{"compound": "jeppeite (K2Ti6O13)", "space_group": "C2/m, No. 12", "method": "r2SCAN meta-GGA", "unit cell volume (Z = 2) [Å³]": 533.0}
{"compound": "SrO2", "space_group": "I4/mmm, No. 139", "method": "SevenNet-0 (machine-learned potential)", "unit cell volume [Å³]": 87.05, "number of formula units Z": 2}